According to r2SCAN, V8Sn (I4/mmm) has a D(E_F) of 1.00 per eV per atom. At the r2SCAN level, ZrAgB (R3m, no. 160) shows a D(E_F) of 0.37 per eV per atom. According to r2SCAN, YPt4Ag (F-43m) has a D(E_F) of 0.79 per eV per atom. According to r²SCAN+rVV10, WMoTeS3 (P3m1, no. 156) has a D(E_F) of 0.057 per eV per atom.